Calculated properties

Crystal & Symmetry & System & Method & Remark & Formation energy [eV per atom] \\
\hline
Sr2CaFe3Si6 & C2/m & - & r2SCAN & - & -0.27 \\
ordered MnRhCoAl$_{0.5}$Ga$_{0.5}$ & P$\bar{4}$m2, #115 & superlattice with 1/1 periodicity & SevenNet-l3i5 (machine-learned potential) & - & -0.45 \\
Cu$_{2}$CdSnTe$_{2}$S$_{2}$ & Fmm2, #42 & - & r2SCAN+rVV10 & - & -0.34 \\
BaMgGe & P4/nmm, #129 & - & r2SCAN & - & -0.63 \\
Ag$_{7}$CuAu & Cm, #8 & - & r2SCAN & - & 0.01 \\
Hf$_{5}$MoZn$_{4}$ & P4/mmm, #123 & - & r2SCAN & - & -0.23 \\
Hf$_{2}$Zr$_{4}$Pt$_{3}$AuNi$_{2}$Al$_{6}$ & Cm, #8 & - & LDA & doubtful: it includes the strain energy of another functional's geometry & -0.87 \\
Pt$_{3}$S$_{5}$Se & R3, #146 & - & optB88-vdW & doubtful: it includes the strain energy of another functional's geometry & -0.53 \\
K$_{2}$Hg$_{3}$Ge$_{2}$Se$_{8}$ & Aea2, #41 & - & r2SCAN+rVV10 & - & -0.60 \\
HfNb$_{3}$C$_{2}$P$_{2}$ & P3m1, #156 & - & PBEsol & - & -0.99 \\
CsBaBr$_{3}$ & I4/mcm, #140 & - & LDA & - & -2.44 \\
NbMnSb & P4/nmm, #129 & - & MACE-MPA-0 (machine-learned potential) & - & -0.14 \\
Sc$_{2}$TiIr$_{3}$ & P4/mmm, #123 & - & r2SCAN & - & -1.05 \\
Fe$_{5}$Al & Cmmm, #65 & - & r2SCAN & - & -0.11 \\
CuHF$_{3}$ & P2$_{1}$/c, #14 & - & r2SCAN & - & -1.73 \\
ReMo$_{2}$S$_{3}$Se$_{2}$Te & Cm, #8 & - & vdW-DF3-opt1 & - & -0.60 \\
RhCuSb$_{6}$ & C2/m, #12 & - & r2SCAN+rVV10 & - & -0.14 \\
CaAg$_{3}$Al$_{2}$ & Cmmm, #65 & - & r2SCAN & - & -0.28 \\
Rb$_{2}$PoBr$_{6}$ & I4/m, #87 & - & PBEsol & - & -1.26 \\
Cs$_{3}$AuIBr & P2$_{1}$/m, #11 & - & r2SCAN+rVV10 & - & -1.30 \\
Ag$_{2}$Au$_{9}$Sb & P4/mmm, #123 & - & r2SCAN & - & 0.00 \\
Zr$_{2}$TaRu$_{6}$In$_{3}$ & Cmmm, #65 & - & r2SCAN+SOC & - & -0.44 \\
Hf$_{2}$TiNi$_{3}$PdAs$_{4}$ & Pm, #6 & - & r2SCAN & - & -0.77 \\
TaVPd$_{2}$Al$_{2}$ & P$\bar{4}$m2, #115 & - & r2SCAN & - & -0.24 \\